DFT results

Calculations on FeReN<sub>2</sub> (space group P-6m2, #187) with r2SCAN yield a volume of 11.0 Å³/atom.

With r2SCAN, we obtain for Ag<sub>3</sub>Hg(PO<sub>4</sub>)<sub>2</sub> (space group C2/m, #12) a formation energy of -1.34 eV/atom.

With r2SCAN+rVV10, we obtain for LaZrRh2 (space group Pm-3m) a density of 9.07 g/cm³, a cohesive energy of 6.14 eV/atom and a states at Fermi level of 0.79 per eV per atom.

With r2SCAN, we obtain for BaCaB<sub>4</sub>O<sub>8</sub> (space group C2, #5) a volume of 12.5 Å³/atom.